When InV₂Cl₆ (space group P-31m) is calculated with r²SCAN+U+rVV10, the onset of interband transitions is 0.33 eV, the percentage of solar radiation absorbed by an opaque slab is 85 %, the T_vis of a 10 nm film is 97 %, the bandwidth of hyperbolic dispersion is 0.00 eV and the mean imaginary dielectric constant ε₂ due to interband transitions at wavelengths of 800 to 2500 nm is 5.1.